First-principles data

- hafnium monoboride in Cmcm: r²SCAN+rVV10 mass density 12.26 g/cc, energy above the convex hull of competing phases 23 meV/atom, cohesive energy Ec 7.29 eV per atom, DOS at EF 0.39 per eV per atom [measured: HfB (cubic B1, Fm-3m): density 12.8 g/cm³ (theoretical, from lattice)]
- CaNiO2 in R-3m: r²SCAN+U mass density 4.88 g/cc, energy above the convex hull of competing phases 57 meV/atom
- Mn3FeAsSe3 in Cm: r2SCAN mass density 4.62 g/cc, energy above the convex hull of competing phases 135 meV/atom, cohesive energy Ec 3.70 eV per atom
- potassium hexahydridoaluminate in I4/mmm: r2SCAN mass density 1.62 g/cc, cohesive energy Ec 2.26 eV per atom